- rhombohedral BaMg2Zn (No. 160): r²SCAN ρλ along the worst axis 32.6 ×10⁻¹⁶ Ω m², spin polarization P of the electric current 30 %
- monoclinic Eu(OH)2·H2O (No. 11): r²SCAN ρλ along the worst axis 401 ×10⁻¹⁶ Ω m², spin polarization P of the electric current 9 %
- orthorhombic Y2CuGa3 (No. 69): r²SCAN ρλ along the worst axis 19.4 ×10⁻¹⁶ Ω m²
- hexagonal Sc2Ru12Si7 (No. 174): r²SCAN ρλ along the worst axis 45.2 ×10⁻¹⁶ Ω m²